Crystal & Space group & Functional & Monolayer ionization potential [eV] & net magnetic moment per unit area of a freestanding monolayer [μB per nm²] & Computed ΔE (lowest direct gap − fundamental gap, free-standing 1L) [eV] & Computed bandgap difference ΔE_g (isolated layer minus bulk crystal) [eV] \\
\hline
BiSbTe3 & No. 160 & vdW-DF-cx & 5.191 & 0 & 0.23 & 0.71 \\